DFT results

zinc-blende CdS (F-43m) was studied in PBE+D3(BJ), where its volume of the conventional unit cell (Z = 4) equals 201.2 Å³.
TlLu(SO4)2 (C2/m) was studied in r²SCAN+rVV10, where its conventional cell volume equals 380.4 Å³ and its number of formula units Z equals 2.